r2SCAN+rVV10 predicts that SbSe5W3 (Cm) has a volume of the conventional unit cell (Z = 6) of 1129 Å³ and a volume per atom of 20.90 Å³.
r2SCAN+rVV10 predicts that C18H10F8N2O2 (C2/c) has a cell volume (Z = 4) of 1634 Å³ and a volume per atom of 10.21 Å³.
TPSS gives Hf4P5 (I4/m) a volume of the conventional unit cell of 348.6 Å³, a number of atoms in the cell of 18 and a volume per atom of 19.36 Å³.
HSE06 gives MgAg2SiS2Se2 (C2) a unit cell volume of 375.1 Å³ and a number of formula units Z of 2.